DFT (r2SCAN) gives Y4ZrIr2 [C2/c] a cell volume (Z = 4) of 711.8 Å³ and a volume per atom of 25.42 Å³.

RPBE predicts that zinc-blende SiSn has a unit cell volume (8 atoms) of 228.4 Å³ and a volume per atom of 28.55 Å³.

LDA+U predicts that La₆GaFeO₂ [Fm-3m] (remark: not the ground state) has a conventional cell volume (Z = 4) of 940.4 Å³ and a volume per atom of 23.51 Å³.

SOGGA gives LaYBi₂ [C2/m] a cell volume V (Z = 2) of 258.6 Å³.

r²SCAN+rVV10 gives NaInSb [P-3m1] a unit-cell volume (6 atoms) of 185.8 Å³ and a volume per atom of 30.96 Å³.

rVV10 predicts that C₂MgN₂Se₂ [P2₁/c] has a volume of the unit cell (14 atoms) of 276.0 Å³.

PBEsol+D4 predicts that NS [P2₁/c] has a volume of the conventional unit cell (Z = 4) of 121.5 Å³.

DFT (r2SCAN) gives EuAg₃MgIr₃(SO₄)₈ [C2/m] a volume of the conventional unit cell of 1209 Å³ and a number of formula units Z of 2.

hybrid DFT (HSE06) predicts that CaRuGa₂ [P4/mmm] has a cell volume V of 71.43 Å³ and a number of formula units Z of 1.

DFT (PBEsol) gives NiBeZn₂S₄ [I-42m] a conventional cell volume (16 atoms) of 275.0 Å³.

DFT (r2SCAN) gives NiAl8Si7O28 [P1] a unit cell volume of 469.9 Å³, a number of formula units Z of 1 and a volume per atom of 10.68 Å³.

DFT (r2SCAN) gives Sc4SeS3 [Cmmm] a cell volume of 293.8 Å³ and a number of atoms in the cell of 16.

DFT (PBE) gives SiGe5N8 [Pm] a cell volume (14 atoms) of 173.9 Å³.

DFT (r2SCAN) predicts that ScZr₂ZnN [P4/mmm] has a unit cell volume (5 atoms) of 85.80 Å³.

r²SCAN+rVV10 gives Y₃Ag₃TiSe₈ [R-3m] a cell volume V (hexagonal axes) of 1105 Å³, a number of formula units Z of 3 and a volume per atom of 24.55 Å³.

r²SCAN+U gives Ni₃IrO₅ [Pmn2₁] a unit cell volume (Z = 8) of 698.4 Å³.

MACE-MPA-0 (machine-learned potential) gives HfSnGe₂O₈ [Imm2] a unit cell volume of 269.0 Å³ and a number of formula units Z of 2.

DFT (r2SCAN) gives Ba₂BiAlO₆ [Fm-3m] a unit cell volume (Z = 4) of 536.8 Å³ and a volume per atom of 13.42 Å³.

rev-vdW-DF2 predicts that HfTi₃MoTe₁₀ [P3m1] has a cell volume V of 399.3 Å³, a number of formula units Z of 1 and a volume per atom of 26.62 Å³.

hybrid DFT (HSE06) predicts that Zr3TiNb2Ge4 [Amm2] has a unit cell volume of 355.4 Å³ and a number of formula units Z of 2.

DFT (r2SCAN) gives Ge₅Si [P2₁] a volume of the unit cell (Z = 2) of 244.9 Å³.

r²SCAN+U gives Gd₂Bi₂Ti₃O₁₂ [Pc] a volume of the unit cell (Z = 2) of 476.9 Å³.

MACE-MPA-0 (machine-learned potential) gives Ni₂C [I4/mcm] a cell volume (12 atoms) of 105.0 Å³.

PET-OMat-S (machine-learned potential) predicts that Pb₂STe [R-3m] has a cell volume (hexagonal axes) of 372.2 Å³ and a number of formula units Z of 3.